First-principles data

With DFT-r2SCAN, we obtain for ordered Ba0.5Ca0.5AuAs0.75P0.25 [Cm] (at 1 GPa) a lowest optical phonon at the zone centre (negative if imaginary) of 50.15 cm⁻¹. Calculations on the (001) face of lanthanum scandium borate (LaSc3(BO3)4) [C2/c] (2 O termination above Sc, from the bulk band edges) with DFT-HSE06 yield a surface ionization energy of 7.91 eV. With r²SCAN+U+rVV10, we obtain for MnIn2Cl2F2 [C2/m] an energy above hull of 28 meV/atom and a density of 4.35 g/cm³. With DFT-r2SCAN, we obtain for Ni2MnTe2 [P-3m1] a net moment of 0.70 μB per atom.